DFT results

AM05 run on Mo4Cr3WMn4Mg4 [P-43m, no. 215] (remark: doubtful: it includes the strain energy of another functional's geometry) finished: formation energy per atom = 0.40 eV atom⁻¹